Computed values

Mn3Pt intermetallic (#115) by r²SCAN → C_p(300 K) 97.6 J/(mol K), specific heat c at T = 300 K 0.271 J g⁻¹ K⁻¹, electronic specific heat C_el 1.6 J/(mol K)